{"formula": "Si₀.₄₂₈₆N₀.₅₇₁₄ glass", "case": "point defect Mg_Si, average over sites", "xc": "r²SCAN", "remark": "the same calculation in HSE06 failed its lab check in oxides; a learned potential made the glass", "(−1/−2) level relative to the valence band maximum [eV]": 0.59}
{"formula": "Sr2PO3N", "sg": "Pnma", "case": "Er on Sr's site, site 4c at 0.01 0.25 0.2", "xc": "r²SCAN with HSE06 band edges", "remark": "further charges may be stable; 4f levels left out", "(+1/0) level relative to the valence band maximum [eV]": 4.41, "(+1/0) level's depth below the conduction band minimum [eV]": 0.84}
{"formula": "Sr₄BiI₅", "sg": "C2/m", "case": "point defect V_Sr, site multiplicity 4, Wyckoff letter i, coordinates 0.17, 0, 0.11", "xc": "r²SCAN+rVV10 with HSE06 band edges", "remark": "further charges may be stable", "(−1/−2) level relative to the valence band maximum [eV]": 1.09, "(−1/−2) level's depth below the conduction band minimum [eV]": 0.90}
{"formula": "sarabauite CaSb₁₀O₁₀S₆", "case": "point defect V_S, at (0.2, 0.48, 0.97), Wyckoff 8f", "xc": "HSE06", "remark": "further charges may be stable; The perfect crystal gains by a distortion that a defect or a carrier set off in another calculation, so it is probably unstable at 0 K, and these numbers are for the undistorted form", "(+2/0) level relative to the valence band maximum [eV]": 1.19, "(+2/0) level's depth below the conduction band minimum [eV]": 1.32}